First-principles data

antiperovskite AsCr3N
functional: DFT-r2SCAN
avg. Bader charge (Cr): 0.93 e
avg. Bader charge (As): -1.13 e
avg. Bader charge (N): -1.67 e

hexagonal AgLaMg4 in P-62m
functional: DFT-r2SCAN
avg. Bader charge (La): 1.07 e
avg. Bader charge (Mg): 0.47 e
avg. Bader charge (Ag): -2.95 e

triclinic C18H24MgN2O10 in P-1
functional: r2SCAN+rVV10
avg. Bader charge (N): -1.36 e
avg. Bader charge (H): 0.30 e
avg. Bader charge (Mg): 1.77 e
avg. Bader charge (C): 0.38 e
avg. Bader charge (O): -1.30 e

triclinic C22H24N4O4Zn in P-1
functional: r2SCAN+rVV10
avg. Bader charge (N): -1.07 e
avg. Bader charge (H): 0.06 e
avg. Bader charge (Zn): 1.40 e
avg. Bader charge (C): 0.29 e
avg. Bader charge (O): -1.24 e